Computed values

At the linear response in r2SCAN level, orthorhombic Pr$_3$GaGe$_3$ [Imm2] shows an electron-phonon coupling λ of 0.42.
According to linear response in r2SCAN, monoclinic Hf$_2$Zr$_2$N$_3$ [C2/m] has an electron-phonon coupling λ of 0.51.
According to linear response in r2SCAN, LiScRhH6 [F-43m] (spin-orbit: if heavy) has an electron-phonon coupling λ of 0.48.